## CoBe4 (P-3m1)
r2SCAN results
volume of the conventional unit cell (5 atoms): 43.90 Å³

## TlGaCl4 (thallium tetrachlorogallate) (I41/a)
r2SCAN results
conventional cell volume: 714.5 Å³
number of atoms in the cell: 24

## Ga2Al3P2As3 (R3m)
LDA results
unit cell volume (hexagonal axes): 644.3 Å³
number of formula units Z: 3

## ZrTi2V (P4/mmm)
r2SCAN results
conventional cell volume: 73.00 Å³
number of atoms in the cell: 4

## SrPd2P4 (I4/mmm)
PBEsol results
volume of the unit cell: 265.5 Å³
number of formula units Z: 2

## RaPdZn (P63/mmc)
r2SCAN results
cell volume V (Z = 2): 168.8 Å³

## RuRh4Ni5 (P3m1)
PET-OMat-S (machine-learned potential) results
unit cell volume: 126.5 Å³
number of atoms in the cell: 10

## CuPt-type InAlP2
MACE-MPA-0 (machine-learned potential) results
unit cell volume (hexagonal axes): 282.6 Å³
number of formula units Z: 3

## Cu7S4 (Pnma)
r2SCAN results
unit-cell volume: 668.4 Å³
number of atoms in the cell: 44

## Rb4Pd2Se3S (Cm)
HSE06 results
unit-cell volume: 581.0 Å³
number of atoms in the cell: 20
volume per atom: 29.05 Å³

## Al2Ga4NP3As2 (Pm)
GFN1-xTB (tight binding) results
unit cell volume (Z = 1): 248.1 Å³

## Pb2Hg3SnS6 (P3m1)
TM results
unit cell volume: 274.9 Å³
number of formula units Z: 1